compound	symmetry	system	theory	remark	result
ScSr3P3	P21/c, #14	H interstitial, in the growth limit that most favours this defect	r2SCAN+rVV10 with HSE06 band edges	-	E_form at the VBM (q = +1) 0.04 eV; E_form at the VBM (q = -1) 2.68 eV
2H-WS2	P63/mmc	Zr on W's site, in the growth that favours it most	r2SCAN+rVV10 with HSE06 band edges	further charges may be stable	E_form at the VBM (q = +1) 2.46 eV; E_form at the VBM (q = 0) 1.59 eV; E_form at the VBM (q = -1) 1.92 eV; E_form at the VBM (q = -2) 2.73 eV
Sr7GeN6	Pbcn	interstitial Ge, in equilibrium with the phases into which the crystal would decompose	r2SCAN with HSE06 band edges	-	E_form at the VBM (q = +1) 1.76 eV; E_form at the VBM (q = -1) 5.21 eV; E_form at the VBM (q = -2) 7.29 eV
Sr3B2S6	C2/c	B on S's site, site 8f at 0.22 0.31 0.78, in the growth that favours it most	r2SCAN with HSE06 band edges	further charges may be stable	E_form at the VBM (q = +3) 1.49 eV; E_form at the VBM (q = +2) 2.04 eV; E_form at the VBM (q = 0) 4.52 eV; E_form at the VBM (q = -1) 7.15 eV; E_form at the VBM (q = -2) 10.43 eV
CdCu2SiSe3S	Cm, #8	vacant Si site, in the growth limit that most favours this defect	r2SCAN with HSE06 band edges	further charges may be stable	E_form at the VBM (q = +2) 2.62 eV; E_form at the VBM (q = +1) 3.14 eV; E_form at the VBM (q = 0) 3.91 eV; E_form at the VBM (q = -1) 4.92 eV; E_form at the VBM (q = -3) 6.62 eV; E_form at the VBM (q = -4) 8.67 eV
anti-Ruddlesden–Popper Bi2Ca4O	-	H interstitial, in the growth limit that most favours this defect	r2SCAN+rVV10 with HSE06 band edges	-	E_form at the VBM (q = +1) 1.39 eV; E_form at the VBM (q = -1) 1.97 eV
Al2GaN3	Cc, #9	Al antisite on the Ga site, in the growth limit that most favours this defect	r2SCAN with HSE06 band edges	-	E_form at the VBM (q = 0) -0.01 eV
1T-SnS2	-	Sn-site Nb, in the growth limit that most favours this defect	r2SCAN+rVV10 with HSE06 band edges	-	E_form at the VBM (q = +1) -0.29 eV; E_form at the VBM (q = 0) 0.93 eV; E_form at the VBM (q = -1) 3.02 eV; E_form at the VBM (q = -3) 8.18 eV
wurtzite InSb	P63mc, #186	In-site Mg, in the growth limit that most favours this defect	r2SCAN+rVV10 with HSE06 band edges	-	E_form at the VBM (q = 0) 0.49 eV; E_form at the VBM (q = -1) 0.52 eV
Bi2Ba2O5	P21/c, #14	O-site N, Wyck. 2a, frac. coords. 0 0 0, most defect-favoring growth limit	r2SCAN with HSE06 band edges	further charges may be stable	E_form at the VBM (q = +1) 2.57 eV; E_form at the VBM (q = 0) 3.42 eV; E_form at the VBM (q = -1) 4.62 eV
LiCa2C3H	P4/mbm, #127	C-site P, 4g position, fractional coordinates 0.36, 0.86, 0, growth environment where the defect forms most readily	r2SCAN with HSE06 band edges	-	E_form at the VBM (q = +1) 1.58 eV; E_form at the VBM (q = -1) 3.16 eV
argyrodite (Ag8GeS6)	-	S-site Cl, Wyck. 4a, frac. coords. 0.12 0.27 -0.01, most defect-favoring growth limit	r2SCAN with HSE06 band edges	-	E_form at the VBM (q = +1) -0.43 eV; E_form at the VBM (q = 0) 1.09 eV; E_form at the VBM (q = -1) 3.20 eV
alpha-V2O5	-	vanadium-site Ti, in the growth limit that most favours this defect	r2SCAN+rVV10 with HSE06 band edges	-	E_form at the VBM (q = +2) -0.87 eV; E_form at the VBM (q = 0) 2.12 eV; E_form at the VBM (q = -1) 3.43 eV
pirquitasite (SnZnAg2S4)	I-4, #82	S-site N, in the growth limit that most favours this defect	r2SCAN with HSE06 band edges	-	E_form at the VBM (q = +1) 4.37 eV; E_form at the VBM (q = 0) 3.50 eV; E_form at the VBM (q = -1) 4.21 eV
AgScSe2	P-3m1	Mg on Sc's site, in the growth that favours it most	r2SCAN with HSE06 band edges	-	E_form at the VBM (q = 0) 0.73 eV; E_form at the VBM (q = -1) 0.74 eV
CuY3GeSe7	P63, #173	Cu-site Mg, in the growth limit that most favours this defect	r2SCAN with HSE06 band edges	-	E_form at the VBM (q = +1) -0.29 eV; E_form at the VBM (q = 0) 1.75 eV